At the DFT (r2SCAN) level, Ni2Si3 (space group P63/mmc) shows a plasma frequency ωp of 6.37 eV, a √⟨v_F²⟩ of 8.60 ×10⁵ m/s, a λ × ρ0 of 10.7 ×10⁻¹⁶ Ω m², a minimum plasma frequency of 5.09 eV, a maximum Drude plasma frequency of 6.92 eV and a ρ0λ along the best axis of 9.18 ×10⁻¹⁶ Ω m².
At the r²SCAN + spin-orbit coupling level, 1:2 ordered perovskite Ca3MgNb2O9 shows a valence-band spin splitting of 0.00 meV, a coefficient α of the SOC-induced valence-band spin splitting of 0.00 eV Å, a spin splitting ΔCB of 0.00 meV and a conduction-band spin-splitting coefficient α of 0.00 eV Å.
At the DFT (r2SCAN) level, Y2Rh (space group Pnma) shows a formation energy from the elements of -0.63 eV atom⁻¹.
At the DFT (r2SCAN) level, Ag1 Ca4 Cd3 (space group R-3m) shows an imaginary part of the interband dielectric function at 3 eV of 6.8 and an imaginary part of the interband dielectric function at 5 eV of 2.9.
At the HSE12s level, Hf1 Ni3 Pt3 Zn3 Zr2 (space group Imm2) shows a calculated band-gap energy of 0.00 eV.
According to DFT (r2SCAN), Al1 Fe1 Mn2 (space group Pmm2) has a volume per atom of 13.3 Å^3/atom.
According to r²SCAN with HSE06 band edges, a Fe substitutional on vanadium (Fe_V) in Ba3 O8 V2 (space group R-3m) (remark: further charges may be stable) has a (2-/-) thermodynamic transition level above the valence band edge of 3.67 eV and a (2-/-) thermodynamic transition level below the conduction band edge of 1.72 eV.
At the DFT (r2SCAN) level, Zr3PtN (space group Cmcm) shows a 4d-projected local density of states at the Fermi level per eV per zirconium atom of 0.61, a 5d-projected local density of states at the Fermi level per eV per platinum atom of 0.24 and a 2p-projected local density of states at the Fermi level per eV per nitrogen atom of 0.061.
At the hybrid DFT (HSE06) level, Al1 In1 O3 (space group R3m) (-2.4% biaxial strain in the (11-20) plane) shows a calculated band-gap energy of 3.99 eV.
At the r²SCAN+rVV10 level, O2 Sb3 Sr7 (space group I4/mmm) shows a zz component of the O electric-field-gradient tensor in its principal axis system of 1.99 ×10²¹ V/m², an O quadrupolar asymmetry parameter ηQ of 0.00, an abs(CQ) for O of 1.23 MHz and a highest O NQR frequency of 0.370 MHz.
At the DFT (r2SCAN) level, Ca1 In2 La1 (space group Fm-3m) shows a plasma frequency ωp of 4.67 eV, a √⟨v_F²⟩ of 6.42 ×10⁵ m/s and a λ × ρ0 of 15.1 ×10⁻¹⁶ Ω m².
At the r²SCAN+rVV10 level, As1 I1 Mg2 (space group R-3m) shows a calculated lowest direct energy gap with spin–orbit effects of 1.72 eV.